First-principles data

Task: estimate the vdW-DF2 result for rhombohedral GeAs$_2$Te$_4$ (space group R3m, no. 160) (ordered R3m structure with 30% unlike-atom pairs) (remark: doubtful: it includes the strain energy of another functional's geometry).
Answer: energy relative to the R-3m order with 40% unlike pairs -6.874 meV/atom

Q: What does r²SCAN+U give for tetragonal Sr$_3$CaMn$_2$FeO$_{10}$ (space group I4mm, no. 107)?
A: The elastic constant (C11) is 294 GPa, the elastic constant (C12) is 75.7 GPa, the elastic constant (C13) is 99.5 GPa, the elastic constant (C33) is 259 GPa, the elastic constant (C44) is 91.7 GPa and the elastic constant (C66) is 109 GPa.

Q: What does DFT-r2SCAN give for tetragonal MgRh$_{14}$Ir (space group P4/mmm, no. 123)?
A: The colour CIELAB (L*) is 92, the colour CIELAB (a*) is 0.00, the colour CIELAB (b*) is 5 and the colour CIELAB (C*) is 5.

Q: What does DFT-r2SCAN give for tetragonal MgTiCu$_4$Zn$_2$ (space group P4/mmm, no. 123)?
A: The quadrupole coupling size (Ti) is 6.95 MHz, the highest NQR line (Ti) is 1.49 MHz, the field gradient Vzz (Cu) is -0.33 ×10²¹ V/m², the field gradient's asymmetry (Cu) is 0.66, the quadrupole coupling size (Cu) is 1.78 MHz and the highest NQR line (Cu) is 0.951 MHz.

Task: estimate the GAM result for rhombohedral Ca$_3$NiO$_4$ (space group R$\bar{3}$c, no. 167).
Answer: net moment 0.25 μB/atom

Task: estimate the r²SCAN+rVV10 with HSE06 band edges result for a PtS$_2$/WS$_2$ heterobilayer (remark: this method failed a lab check: barrier for holes).
Answer: hole barrier from the lower sheet into the upper 1.030 eV

Q: What does DFT-r2SCAN give for a neutral boron-on-iridium antisite defect (BIr) in monoclinic Ba$_2$Ir$_2$BGe$_2$ (space group C2/m, no. 12) (pure-element reservoirs, 28-atom supercell)?
A: The defect formation energy is 2.32 eV.

Q: What does DFT-HSE06 give for Nb on Ti's site in BaMg3TiN4 (space group Cm)?
A: The transition level above valence band (+1/0) is 2.90 eV, the transition level below conduction band (+1/0) is 0.43 eV, the transition level above valence band (0/-1) is 3.31 eV and the transition level below conduction band (0/-1) is 0.02 eV.

Q: What does r²SCAN+rVV10 give for rhombohedral GeSb$_2$S$_4$ (space group R$\bar{3}$m, no. 166) (-3% equibiaxial strain in (0001))?
A: The lowest optical phonon at the zone centre (negative if imaginary) is 42.73 cm⁻¹.

When K2ZrF6 (monoclinic, C2/c) is measured, the refractive index is 1.466 (at 589 nm).
Task: estimate the r²SCAN shifted to the HSE06 gap result for orthorhombic K$_2$ZrF$_6$ (space group Cmcm, no. 63).
Answer: refractive index at 589 nm (along a) 1.52, refractive index at 589 nm (along b) 1.50 and refractive index at 589 nm (along c) 1.50

Q: What does DFT-r2SCAN give for ThSi2-type BaGe$_2$ (space group I4$_1$/amd, no. 141)?
A: The unscreened plasma energy of free electrons is 2.76 eV, the least unscreened plasma energy over polarisations is 2.34 eV, the lowest plasmon is 11.74 eV, the plasmonic quality −ε1/ε2 at 633 nm is 0.22, the sunlight absorbed by an opaque piece is 50 % and the daylight through a 10 nm film is 45 %.

Task: estimate the the study of a defect (r²SCAN, against HSE06's band edges) result for interstitial Mg in Sc2Se3 (space group Fddd).
Answer: defect's formation energy in mid-gap, under the growth that favours it -1.05 eV and interstitial's formation energy in mid-gap, from its element -2.01 eV

Q: What does DFT-r2SCAN give for YMg10Ag2 (space group Fmmm)?
A: The electrons per atom (filled shells, Y 4d) is 2.7, the band centre from the Fermi level (filled shells, Y 4d) is -1.10 eV, the electrons per atom (filled shells, Ag 4d) is 9.9 and the band centre from the Fermi level (filled shells, Ag 4d) is -5.29 eV.

Q: What does DFT-r2SCAN give for orthorhombic Sr$_3$Ga$_3$Al$_8$ (space group Immm, no. 71)?
A: The electrons per atom (filled shells, Ga 4s) is 1.3, the band centre from the Fermi level (filled shells, Ga 4s) is -5.77 eV, the electrons per atom (filled shells, Ga 4p) is 2.2, the band centre from the Fermi level (filled shells, Ga 4p) is -2.99 eV, the electrons per atom (filled shells, Al 3p) is 2.3 and the band centre from the Fermi level (filled shells, Al 3p) is -2.96 eV.

Q: What does DFT-r2SCAN give for orthorhombic Ca$_5$Sn$_2$ (space group Cccm, no. 66)?
A: The plasma frequency is 0.52 eV, the rms Fermi velocity is 1.58 ×10⁵ m/s, the resistivity times mean free path is 332 ×10⁻¹⁶ Ω m², the lowest plasma frequency is 0.49 eV, the highest plasma frequency is 0.56 eV and the resistivity times mean free path along best axis is 284 ×10⁻¹⁶ Ω m².

Q: What does r²SCAN+rVV10 give for monoclinic Cs$_2$Li$_2$P$_2$S$_6$ (space group C2/m, no. 12)?
A: The energy above hull is 35 meV/atom, the cohesive energy is 3.59 eV/atom and the density is 2.75 g/cm³.